Computed values

When Nb14VPt (P4/mmm, #123) is calculated with HSE12s, the mean density of states in a window of roughly ±0.4 eV centred on EF is 0.936 states/eV per atom.
We ran SG4 on La2PtGa (P21/m, #11) and found that its mean density of states in a window of roughly ±0.4 eV centred on EF is 0.978 states/eV per atom.